{"compound": "SrCa2YPt", "space_group": "#123", "system": "neutral strontium vacancy defect (v_Sr), 30-atom cell, from the pure elements", "method": "WC", "remark": "doubtful: it includes the strain energy of another functional's geometry", "E_form [eV]": 1.4}
{"compound": "Sr2CaBN3", "space_group": "#123", "system": "neutral nitrogen vacancy defect (v_N), site 1a at 0 0 0, N-rich", "method": "r2SCAN", "E_form [eV]": 2.6}
{"compound": "AlPSSe3", "space_group": "P1", "system": "neutral S vacancy, 36-atom cell, from the pure elements", "method": "r2SCAN", "E_form [eV]": 1.9}
{"compound": "Zr2Te3", "space_group": "#148", "system": "neutral tellurium vacancy defect (v_Te), Te-rich", "method": "r²SCAN+rVV10", "E_form [eV]": 4.0}
{"compound": "Co6Ni3Cu", "space_group": "#38", "system": "neutral nickel vacancy defect (v_Ni) (next to 8 Co, 2 Cu and 2 Ni), 30-atom cell, from the pure elements", "method": "r2SCAN", "E_form [eV]": 1.7}
{"compound": "Hf3CN2", "space_group": "#123", "system": "neutral nitrogen vacancy defect (v_N) (site 1 of 3), 48-atom cell, from the pure elements", "method": "PET-OMAD-S (machine-learned potential)", "E_form [eV]": 3.8}
{"compound": "Yb3Cu4Si4", "space_group": "#12", "system": "neutral ytterbium-on-copper antisite defect (Yb_Cu), 33-atom cell, from the pure elements", "method": "SevenNet-0 (machine-learned potential)", "E_form [eV]": 1.1}
{"compound": "RbSnCl2I", "space_group": "#2", "system": "neutral helium interstitial (He_i), 30-atom cell, from the pure elements", "method": "HSE06", "E_form [eV]": 0.2}
{"compound": "HfZr2N3", "space_group": "#187", "system": "neutral hafnium vacancy defect (v_Hf), 48-atom cell, from the pure elements", "method": "PBEsol", "remark": "doubtful", "E_form [eV]": 4.5}
{"compound": "Sr2Bi3", "space_group": "Pnna", "system": "neutral Sr vacancy (site 2 of 2), 40-atom cell, Bi-rich", "method": "PBEsol", "remark": "doubtful", "E_form [eV]": 1.0}
{"compound": "CaGa4", "space_group": "P-1", "system": "neutral Ga vacancy (site 2 of 2), 25-atom cell, Ga-rich", "method": "PET-OMAD-S (machine-learned potential)", "E_form [eV]": 0.6}
{"compound": "lithium metatantalate", "space_group": "#2", "system": "neutral lithium vacancy defect (v_Li), Li-rich", "method": "r2SCAN", "E_form [eV]": 5.7}
{"compound": "Cd2OS", "space_group": "#122", "system": "neutral sulfur vacancy defect (v_S), S-rich", "method": "r2SCAN", "E_form [eV]": 2.7}
{"compound": "MgTi5Ni6", "space_group": "C2/m", "system": "neutral Ti vacancy (site 1 of 3), 24-atom cell, from the pure elements", "method": "LDA", "remark": "doubtful: it includes the strain energy of another functional's geometry", "E_form [eV]": 1.3}
{"compound": "WTi2C2Si", "space_group": "P3m1", "system": "neutral Si-on-W antisite (3-fold site), 48-atom cell, from the pure elements", "method": "PET-OMAD-S (machine-learned potential)", "E_form [eV]": 1.7}
{"compound": "PbBi2S4", "space_group": "R-3m", "system": "neutral Bi vacancy, 28-atom cell, from the pure elements", "method": "optB86b-vdW", "remark": "doubtful: it includes the strain energy of another functional's geometry", "E_form [eV]": 4.0}
{"compound": "copper germanium telluride", "space_group": "#1", "system": "neutral tellurium-on-germanium antisite defect (Te_Ge) (site 1 of 4), 24-atom cell, from the pure elements", "method": "LDA", "E_form [eV]": 1.1}
{"compound": "Ba2ZnAs2", "space_group": "#72", "system": "neutral barium vacancy defect (v_Ba), Ba-rich", "method": "r²SCAN+rVV10", "E_form [eV]": 4.0}
{"compound": "AuSnAs", "space_group": "P1", "system": "neutral Sn vacancy, 36-atom cell, from the pure elements", "method": "PET-MAD-S 1.6 (machine-learned potential)", "E_form [eV]": 1.6}
{"compound": "YBiV2O8", "space_group": "#119", "system": "neutral oxygen vacancy defect (Va_O), site 8i at 0.18 0 0.67, O-rich", "method": "r2SCAN", "E_form [eV]": 5.0}
{"compound": "YPdGe", "space_group": "#44", "system": "neutral germanium vacancy defect (v_Ge), site 4d at 0 0.09 0.7, Ge-rich", "method": "r2SCAN", "E_form [eV]": 2.6}
{"compound": "CuGa2Te4", "space_group": "#121", "system": "neutral hydrogen interstitial (H_i), 35-atom cell, from the pure elements", "method": "vdW-DF-C09", "remark": "doubtful: it includes the strain energy of another functional's geometry", "E_form [eV]": 0.2}
{"compound": "Hf3NbC4", "space_group": "#65", "system": "neutral interstitial carbon (C_i), 32-atom cell, from the pure elements", "method": "PET-OMAD-S (machine-learned potential)", "E_form [eV]": 3.9}
{"compound": "rock-salt ZnO", "space_group": "Fm-3m", "system": "neutral Zn vacancy, 32-atom cell, Zn-rich", "method": "mBEEF", "remark": "doubtful: it includes the strain energy of another functional's geometry", "E_form [eV]": 3.9}